monoclinic Ca₄Ir₂Zn₃ intermetallic (#12), 193Ir Mössbauer spectrum by r²SCAN → Ir Mössbauer isomer shift with respect to iridium metal 0.99 mm/s
monoclinic Ge1 Ir1 Te1 (#14), 193Ir Mössbauer spectrum by r²SCAN → Ir Mössbauer isomer shift with respect to iridium metal -0.53 mm/s
cubic MnRhIrGa intermetallic (#216), 193Ir Mössbauer spectrum by r²SCAN → Ir Mössbauer isomer shift with respect to iridium metal -0.57 mm/s
monoclinic La₄IrPt intermetallic (#15), 193Ir Mössbauer spectrum by r²SCAN → Ir Mössbauer isomer shift with respect to iridium metal 3.37 mm/s
tetragonal RuIrPdPt intermetallic (#99), 193Ir Mössbauer spectrum by r²SCAN → Ir Mössbauer isomer shift with respect to iridium metal 0.56 mm/s
tetragonal yttrium nickel iridium arsenide (Y₂Ni₄IrAs₃) (#115), 193Ir Mössbauer spectrum by r²SCAN → Ir Mössbauer isomer shift with respect to iridium metal 0.34 mm/s
monoclinic calcium iridium fluoride (CaIrF₅) (#15), 193Ir Mössbauer spectrum by r²SCAN → Ir Mössbauer isomer shift with respect to iridium metal -3.17 mm/s